Calculated properties

r2SCAN+rVV10 run on ordered Pb2HgSe2Te0.5S0.5 (space group Cm, No. 8) finished: cell volume V (24 atoms) = 800.5 Å³
r2SCAN+rVV10 run on Ca3Cu2Sn2P4 (calcium copper tin phosphide) (space group P-3m1, No. 164) finished: unit cell volume = 236.9 Å³, number of atoms in the cell = 11
AM05 run on alpha-Hf finished: volume of the conventional unit cell (2 atoms) = 43.09 Å³
DFT (PBEsol) run on RbAlS2 (rubidium aluminum sulfide) (space group Ama2, No. 40) finished: conventional cell volume (Z = 4) = 495.9 Å³
SevenNet-0 (machine-learned potential) run on ZrSi3O8 (space group C2, No. 5) finished: volume of the conventional unit cell (24 atoms) = 454.7 Å³
SevenNet-l3i5 (machine-learned potential) run on Ca-Pt-Zn-Al compound CaPtZnAl2 (space group I4mm, No. 107) finished: unit-cell volume = 196.1 Å³, number of atoms in the cell = 10
DFT (r2SCAN) run on Y-Al compound YAl2 (space group P6_3/mmc, No. 194) finished: volume of the conventional unit cell = 484.6 Å³, number of formula units Z = 8
DFT (PBEsol) run on Ni3RuSiGe3 (space group Pm, No. 6) finished: conventional cell volume = 105.4 Å³, number of atoms in the cell = 8
PET-OMat-S (machine-learned potential) run on VSb2 (vanadium antimonide) (space group I4/mcm, No. 140) finished: unit cell volume (Z = 4) = 244.8 Å³, volume per atom = 20.40 Å³
LAK run on Rh3IrAl4 (space group P4/mmm) finished: volume of the unit cell (8 atoms) = 108.6 Å³
DFT (r2SCAN) run on YPtCrO6 (yttrium platinum chromium oxide) (space group P-31c, No. 163) finished: cell volume = 214.4 Å³, number of formula units Z = 2
DFT (PBEsol) run on Rb3ClIBr (space group Imm2, No. 44) finished: volume of the unit cell = 494.4 Å³, number of atoms in the cell = 12
DFT (r2SCAN) run on La2FeWN5 (space group P4/mmm) finished: unit cell volume = 118.4 Å³, number of atoms in the cell = 9, volume per atom = 13.15 Å³
RPBE run on KYHf2O6 (potassium yttrium hafnium oxide) (space group Amm2, No. 38) finished: unit cell volume (Z = 2) = 288.6 Å³
rigid-ion Morse (force field) run on MgNiO2 (magnesium nickel oxide) (space group R-3m, No. 166) finished: volume of the conventional unit cell (hexagonal axes, Z = 3) = 112.3 Å³, volume per atom = 9.357 Å³
DFT (PBE) run on Ru-Ni-Al compound RuNiAl2 (space group P4/mmm, No. 123) finished: volume of the conventional unit cell = 51.62 Å³, number of formula units Z = 1